cubic perovskite MgCsCl3, external pressure of 1 GPa by BLYP → static dielectric constant ε_0 11.1
orthorhombic GaCeO3 (#62) by r2SCAN+U shifted to the HSE06 gap → n(0) 2.03, high-frequency dielectric constant 4.14, 589 nm refractive index 2.07, Δn(λ → ∞) 0.029, Δn(589 nm) 0.032, Abbe value 42
glassy In40O60, substitutional Ca impurity at the In site, site-averaged, E_F at VBM, μ from fcc Ca and tetragonal In by r2SCAN (remark: the same calculation in HSE06 failed its lab check; a learned potential made the glass) → formation energy in charge state 0 -1.12 eV, formation energy in charge state -1 -0.89 eV
orthorhombic ordered ZnHf0.5Ti0.5N2 (#31) by HSE06 → magnetic moment per atom 0.00 μ_B/atom